Computed values

compound  symmetry  functional  hole mobility at 900 K (AMSET) [cm2/V·s]  (S²σ)_max for hole doping (AMSET, T = 900 K) [μW/(cm K²)]  thermoelectric power from AMSET for 10¹⁹ holes/cm³ at 900 K [uV/K]  p-type zT_max at 900 K for an assumed κ_lat  hole mobility μh at 900 K along the second-highest-mobility axis (AMSET) [cm2/V·s]  polar optical phonon scattering rate of holes in the pure crystal at 900 K [per ps]
triclinic Ba9 C1 N10 Nb2 O1  P-1  AMSET without the carriers' screening of phonons (r²SCAN's bands fitted to HSE06's, with spin-orbit coupling)  0.0  0.3  599  0.02  0.0  732.1